Q: What does WC give for CdLi2STe (space group P3m1) (+4.5% biaxial strain in the (0001) plane)?
A: The direction-averaged hole mass m_h (harmonic mean) is 0.343 m_e, the strain-induced change in total energy is 18.11 meV/atom and the mean in-plane stress (negative in compression) is 2.861 GPa.

Task: estimate the DFT-r2SCAN result for Bi4In4KRb3H4 (space group R3m) (remark: doubtful: the gap is so narrow that the bands may be inverted).
Answer: direction-averaged hole mass m_h (harmonic mean) 0.049 m_e